With r2SCAN+D3(BJ), we obtain for Mo2WS2Se4 (Cm) (+1.2% strain applied along the [010] axis) a strain energy of 1.630 meV atom⁻¹ and a uniaxial tensile stress (negative in compression) of 2.188 GPa. With DFT (r2SCAN), we obtain for Ni2LaGe (R-3m) an average QTAIM atomic volume of La of 22.7 Å³, an average QTAIM atomic volume of Ni of 15.3 Å³ and an average QTAIM atomic volume of Ge of 18.7 Å³.